DFT results

With HISS, we obtain for CaScCu₂Pb₂ in No. 164 (biaxially strained by +1.5% in the (0001) plane) a wavenumber of the lowest-lying optical phonon at the Brillouin zone centre (negative if imaginary) of 57.91 cm⁻¹. With r2SCAN+rVV10 shifted to the HSE06 gap, we obtain for Ba₃Bi₂Te₂S₄ in No. 166 a n⊥c (λ = 589 nm) of 4.29 and an index of refraction along c at a wavelength of 589 nm of 3.39. With r2SCAN+rVV10, we obtain for RbLiB₂Br₈ in No. 148 an E_hull of 10 meV per atom, a cohesive energy Ec of 3.25 eV per atom and a crystal density of 3.93 g/cm^3. Calculations on YFe₄Ga in No. 216 with r²SCAN yield a V/N of 15.1 Å³/atom. Calculations on Ga₇P₃As₂Sb₂ in No. 160 with PBEsol (remark: without LO-TO splitting) yield a highest Γ-point phonon frequency of 359 cm⁻¹. Calculations on CoPd₂Pt in No. 123 with r²SCAN yield a closest Co–Pd contact distance of 2.61 Å and a NN Pt–Pt separation of 2.71 Å. With r2SCAN and r2SCAN+rVV10, we obtain for chalcopyrite AgGaSe2 in I-42d (remark: signs depend on the cell's orientation) a purely electronic Pockels coefficient r41 of -2.94 pm/V and a purely electronic Pockels coefficient r63 of -2.88 pm/V. With r2SCAN+rVV10, we obtain for Fm-3m LiCl(100) on R-3m NaErS2(10-14) an ideal work of separation (W_sep) of 0.338 J m-2, a shortest interatomic distance across the interface of 2.47 Å and an interface dipole potential of -0.258 eV. With r²SCAN, we obtain for Ti4TaB6 in Cmmm an electric field gradient Vzz at Ta of 11.3 ×10²¹ V/m², an EFG asymmetry parameter η at the Ta site of 0.21, a magnitude of CQ(Ta) of 865 MHz and a highest zero-field quadrupole resonance frequency of the Ta nuclei of 185 MHz. With r²SCAN, we obtain for Y₃GaN in No. 63 a number of electrons in occupied 2p states per N atom of 4.1 and an occupied N 2p band center relative to the Fermi level of -3.61 eV. Calculations on a vacant Ba site (Va_Ba) in BaAu₂P₄ in No. 70 (defect formation energy minimized over growth conditions) with r2SCAN with HSE06 band edges (remark: further charges may be stable) yield a ΔEf(q = -2) with the Fermi energy at the VBM of 1.75 eV. Calculations on a N-on-O substitution (N_O) in Mg₅(BO₃)₃F in No. 62 (Wyckoff 8d, x = 0.05, y = 0.55, z = 0.74) with r2SCAN with HSE06 band edges yield a ZPL position for electron capture by a center of charge 0 of 4.28 eV, a lattice relaxation energy for electron capture by the 0 charge state of 1.51 eV, a mean phonon energy ħω for electron capture at q = 0 of 99 meV, a lower bound on the Huang–Rhys factor S for electron capture in charge state 0 of 15.4 and a luminescence band maximum for radiative capture of an electron by the defect with charge 0 of 2.76 eV.